DFT results

According to r²SCAN, HgK$_{2}$F$_{6}$ in P$\bar{3}$m1 has a distance to the convex hull of 0.0 meV per atom, an atomization energy per atom of 2.83 eV atom⁻¹, a crystal density of 4.67 g/cc and a ΔH$_{f}$ (incl. SOC) of -2.013 eV atom⁻¹.
As measured, ZnCO3 (phase not stated) has a density of 4.4 g/cm³ (hexagonal). According to r²SCAN, ZnCO$_{3}$ (zinc carbonate) in Pnma has a distance to the convex hull of 49 meV per atom, an atomization energy per atom of 5.05 eV atom⁻¹ and a crystal density of 4.32 g/cc.
At the r²SCAN level, SrBi2ZrO6 in R3 shows a distance to the convex hull of 92 meV per atom, an atomization energy per atom of 5.26 eV atom⁻¹, a crystal density of 7.25 g/cc and a ΔH$_{f}$ (incl. SOC) of -2.254 eV atom⁻¹.
According to r²SCAN, Ca6Sn2NH in Fm-3m has a distance to the convex hull of 0.0 meV per atom, an atomization energy per atom of 3.54 eV atom⁻¹, a crystal density of 3.46 g/cc and a ΔH$_{f}$ (incl. SOC) of -0.924 eV atom⁻¹.
Experiment gives MnF2 (Pbcn) a density of 3.99 g/cm³ (orthorhombic high-pressure phase (II), X-ray density, X-ray diffraction). According to r2SCAN+U, alpha-PbO2-type manganese(II) fluoride has a distance to the convex hull of 0.0 meV per atom and a crystal density of 3.99 g/cc.
Experimentally, KAl(SO4)2 (P321) has a density of 2.75 g/cm³. At the r²SCAN level, KAl(SO$_{4}$)$_{2}$ (aluminum potassium sulfate) in C2/m shows a distance to the convex hull of 0.0 meV per atom, an atomization energy per atom of 4.82 eV atom⁻¹ and a crystal density of 2.74 g/cc.
At the r2SCAN+rVV10 level, Fe(SCN)$_{2}$ (iron(II) thiocyanate) in C2/m shows a distance to the convex hull of 365 meV per atom, an atomization energy per atom of 5.05 eV atom⁻¹ and a crystal density of 2.49 g/cc.
According to r2SCAN+U+rVV10, TlGe$_{2}$VBr$_{8}$ in P$\bar{3}$ has a distance to the convex hull of 61 meV per atom, a crystal density of 4.90 g/cc and a ΔH$_{f}$ (incl. SOC) of -0.746 eV atom⁻¹.